First-principles data

According to r2SCAN, monoclinic Sr$_{2}$Ag$_{3}$Sn (Cm, No. 8) has a volume per atom of 26.6 Å³ per atom.
At the r2SCAN level, orthorhombic LaYPdAu (Amm2, No. 38) shows a La 5d PDOS per atom integrated over occupied states of 2.2, a centre of gravity of the occupied La 5d states with respect to the Fermi energy of -2.40 eV, a La 4f PDOS per atom integrated over occupied states of 0.2, a centre of gravity of the occupied La 4f states with respect to the Fermi energy of -2.29 eV, an Y 4d PDOS per atom integrated over occupied states of 1.9 and a centre of gravity of the occupied Y 4d states with respect to the Fermi energy of -2.09 eV.
According to LDA (VWN), tetragonal Ti$_{4}$MnPd$_{3}$ (P4/mmm, No. 123) has a density of states within about 0.2 eV of the Fermi energy of 1.089 states/eV per atom.
According to r²SCAN shifted to the HSE06 gap, orthorhombic AlNbO$_{4}$ (Pbcn, No. 60) has a refractive index n$_{a}$ at 589 nm of 2.33, a n (E ∥ b, λ = 589 nm) of 2.19 and a refractive index n in the crystallographic c direction at λ = 589 nm of 2.24.
At the r²SCAN+U+rVV10 level, monoclinic CaMn$_{2}$Cl$_{6}$ (C2/m, No. 12) shows a net spin moment of 1.11 μB/atom.
According to r²SCAN+rVV10 with HSE06 band edges, a film of cubic SrTiO$_{3}$(100) on orthorhombic CuSbS$_{2}$(001) has a valence band offset of SrTiO$_{3}$ with respect to CuSbS$_{2}$ of -0.138 eV and a conduction band offset of SrTiO$_{3}$ with respect to CuSbS$_{2}$ of 1.56 eV.
According to r2SCAN, Fe2P-type Mn2P (P-62m) has a g(E$_{F}$) of 0.48 per eV per atom.
According to r2SCAN, orthorhombic FrK$_{2}$PtO$_{2}$ (Pnnm, No. 58) has a principal EFG component V$_{zz}$ at the Fr site of 34.3 ×10²¹ V/m², a francium electric field gradient (EFG) asymmetry parameter of 0.10, a principal EFG component V$_{zz}$ at the K site of 4.05 ×10²¹ V/m², a potassium electric field gradient (EFG) asymmetry parameter of 0.23, a modulus of the potassium nuclear quadrupole coupling e²Qq/h of 5.91 MHz and a highest nuclear quadrupole resonance frequency of potassium of 2.98 MHz.